According to r2SCAN, Pd8AuIn2 [C2/m] (remark: metallic, and in good metals electrons carry most of the heat) has a B/G ratio of 3.37, a P-wave velocity VP of 4.29 km s⁻¹, a shear sound velocity of 1.98 km s⁻¹, a Debye-averaged speed of sound of 2.23 km s⁻¹, a Debye temperature (ΘD) of 263 K and a minimum lattice thermal conductivity of 0.72 W/(m K).
According to r2SCAN, Ge2 Y1 [I41/amd] has a V/N of 21.6 Å³/atom.
At the r2SCAN level, Fe1 Rh1 Sn1 Ti1 [F-43m] shows a tin 5s occupation number per atom of 1.3, an occupied Sn 5s band center relative to the Fermi level of -8.85 eV, a tin 5p occupation number per atom of 3.1 and an occupied Sn 5p band center relative to the Fermi level of -3.98 eV.
According to r2SCAN, ordered MgSe0.4Te0.6 [R3m] has a theoretical band gap of 2.41 eV.